According to r²SCAN + SOC, p-type transport in WNiP2 [P63/mmc] (remark: The undoped crystal's own electrons and holes change the coefficient by 10 μV/K or more up to 10²¹ per cm³ at 300 K, up to 10²¹ at 600 K and up to 10²¹ at 900 K, and the second set's often at heavier doping and lower temperature too. Those values, of which some even have their sign reversed, hang on the overlap, and on giving electrons and holes the same relaxation time. r2SCAN can close a real gap. HSE06 gives these bands no gap) has a Seebeck coefficient (1e+18 cm⁻³ doping, 600 K) of -5 μV K⁻¹ and a Seebeck coefficient (1e+19 cm⁻³ doping, 600 K) of -5 μV K⁻¹.